At the r2SCAN+SOC level, TlSe-type In0.5Ga0.5Te (I4/mcm) (remark: The undoped crystal's own electrons and holes change the coefficient by 10 μV/K or more up to 10²⁰ per cm³ at 300 K, up to 10²⁰ at 600 K and up to 10²⁰ at 900 K, and the second set's often at heavier doping and lower temperature too. Those values, of which some even have their sign reversed, hang on the overlap, and on giving electrons and holes the same relaxation time. r2SCAN can close a real gap. HSE06 gives these bands a gap of 0.05 eV) shows a undoped conductivity over relaxation time (300 K) of 4.5 ×10¹⁸ per Ω m s, a undoped conductivity over relaxation time (600 K) of 8.8 ×10¹⁸ per Ω m s and a undoped conductivity over relaxation time (900 K) of 14 ×10¹⁸ per Ω m s.